Calculated properties

## monoclinic Hf₅NbN₆ in C2/m, no. 12
r²SCAN results
cell volume V: 275.5 Å³
number of atoms in the cell: 24

## rock-salt LiCl in Fm-3m
MACE-MPA-0 (machine-learned potential) results
unit cell volume (Z = 4): 139.3 Å³
volume per atom: 17.41 Å³

## trigonal Hg₃SeTe₂ in P3̄m1, no. 164
PET-MAD-S 1.6 (machine-learned potential) results
volume of the conventional unit cell (Z = 1): 161.3 Å³

## cubic KTaS₃ in Pm3̄m, no. 221
PET-OMAD-S (machine-learned potential) results
unit-cell volume (Z = 1): 110.9 Å³

## cubic TaIr₂In in Fm3̄m, no. 225
LDA results
conventional cell volume: 256.1 Å³
number of formula units Z: 4

## hexagonal ScZr₂B₄C in P6₃/mmc, no. 194
r²SCAN results
volume of the conventional unit cell (Z = 2): 175.0 Å³
volume per atom: 10.94 Å³

## monoclinic Sr₅Ca₄MgTe₁₀ in P2/m, no. 10
r²SCAN results
volume of the conventional unit cell (40 atoms): 1410 Å³
volume per atom: 35.24 Å³

## cubic HfRuRhIn in F4̄3m, no. 216
GGA-PBEsol results
unit-cell volume: 260.0 Å³
number of formula units Z: 4
volume per atom: 16.25 Å³

## BaLaY3Si3O13 in P21
r²SCAN results
unit cell volume (42 atoms): 554.8 Å³

## BaSrSnO4 in Cmcm
rigid-ion Morse (force field) results
conventional cell volume: 440.1 Å³
number of formula units Z: 4

## Mg2HgTe3 in Cc
GGA-PBEsol results
unit cell volume (24 atoms): 809.1 Å³

## monoclinic titanium orthosilicate (TiSiO₄) in P2, no. 3
GGA-PBE results
volume of the conventional unit cell: 300.8 Å³
number of atoms in the cell: 18